Task: estimate the HSE06 result for K2Na2O(O2) (P-6m2).
Answer: calculated band gap 3.47 eV